First-principles data

tetragonal LiAgSO₄ (I4̄, no. 82) by MACE-MPA-0 (machine-learned potential) => cell volume 207.6 Å³, number of atoms in the cell 14, volume per atom 14.83 Å³
orthorhombic BaMo₂O₄ (Pnma, no. 62) by r2SCAN+U => unit cell volume (28 atoms) 379.1 Å³
monoclinic Rb₂GeOSe₂ (C2/m, no. 12) by r2SCAN+rVV10 => cell volume 716.9 Å³, number of atoms in the cell 24, volume per atom 29.87 Å³
MgTaVO2F8 (Cm) by PET-OMat-S+D3(BJ) (machine-learned potential) => unit cell volume 393.3 Å³, number of formula units Z 2
rhombohedral PtO₈ICl (R3, no. 146) by rVV10 => unit cell volume (hexagonal axes) 488.7 Å³, number of atoms in the cell 33
orthorhombic La₃Fe₄Al₇ (Immm, no. 71) by DFT (PBE) => unit cell volume (28 atoms) 520.2 Å³
RaNiCm2O5 (Immm) by r2SCAN+U => conventional cell volume (18 atoms) 267.7 Å³, volume per atom 14.87 Å³
cubic strontium fluoride by PET-OMAD-S (machine-learned potential) => cell volume V 190.8 Å³, number of atoms in the cell 12
tetragonal Ta₂CrZn (P4/mmm, no. 123) by AM05 => cell volume V (4 atoms) 59.80 Å³
LiInMo3O8 (P3m1) by r2SCAN+U => cell volume (13 atoms) 143.4 Å³
tetragonal Y₅In₂Ge (I4/mcm, no. 140) by r2SCAN meta-GGA => unit cell volume (Z = 4) 886.7 Å³
tetragonal TaVSe₅ (I4mm, no. 107) by DFT (PBE) => unit cell volume 528.4 Å³, number of formula units Z 2, volume per atom 37.74 Å³
marcasite-type copper diselenide by PET-OMat-S (machine-learned potential) => volume of the conventional unit cell 119.2 Å³, number of atoms in the cell 6
rhombohedral Pt (platinum) (R3̄m, no. 166) by vdW-DF-cx => cell volume (hexagonal axes, 9 atoms) 137.4 Å³
orthorhombic CsAgCrF₆ (Imma, no. 74) by r2SCAN+rVV10 => volume of the unit cell 571.7 Å³, number of atoms in the cell 36
monoclinic GaAl₃N₃P (Cm, no. 8) by PET-MAD-S 1.6 (machine-learned potential) => unit cell volume (Z = 2) 205.0 Å³
TiS (P63/mmc) by DFT (PBEsol) => volume of the unit cell (Z = 2) 57.19 Å³, volume per atom 14.30 Å³
Cs3MnBr5 (I4/mcm) by r2SCAN+U+rVV10 => cell volume 1383 Å³, number of formula units Z 4
orthorhombic Sr₂GeN₂ (Cmce, no. 64) by r2SCAN meta-GGA => volume of the unit cell (Z = 8) 752.8 Å³
monoclinic La₁₂Ag₂AuZn₆Al₃ (C2/m, no. 12) by r2SCAN meta-GGA => conventional cell volume (48 atoms) 1301 Å³, volume per atom 27.10 Å³
orthorhombic KFePO₄ (Pmn2₁, no. 31) by r2SCAN+U+rVV10 => unit cell volume (Z = 2) 211.8 Å³, volume per atom 15.13 Å³
Ta8Al (I4/mmm) by r2SCAN+SOC => unit cell volume (Z = 2) 320.8 Å³
rutile VO2 (P42/mnm) by r2SCAN meta-GGA => volume of the unit cell (Z = 2) 58.57 Å³, volume per atom 9.762 Å³
cubic Ba₃ScO (Pm3̄m, no. 221) by vdW-DF => cell volume V (Z = 1) 178.8 Å³
trigonal Ca₅LaGe₃ (P3m1, no. 156) by DFT (PBEsol) => unit cell volume (9 atoms) 271.6 Å³
orthorhombic Y₂MnCo₂ (Immm, no. 71) by r2SCAN meta-GGA => unit cell volume (Z = 2) 188.3 Å³, volume per atom 18.83 Å³
Ag2Zn3 (R-3m) by r2SCAN+SOC => unit cell volume (hexagonal axes) 228.5 Å³, number of formula units Z 3
orthorhombic Ba₂HfTe₄ (Pbam, no. 55) by r2SCAN+rVV10 => unit cell volume 525.4 Å³, number of atoms in the cell 14
CaInN (P4/nmm) by optB88-vdW => unit cell volume 111.8 Å³, number of atoms in the cell 6
orthorhombic ZrCu₆Ga₆ (Immm, no. 71) by r2SCAN meta-GGA => unit cell volume 361.4 Å³, number of formula units Z 2
orthorhombic LaRhSi₂ (Cmcm, no. 63) by DFT (PBEsol) => conventional cell volume (16 atoms) 301.1 Å³
PtBi2 (P31m) by DFT (PBEsol) => cell volume (Z = 3) 230.0 Å³, volume per atom 25.55 Å³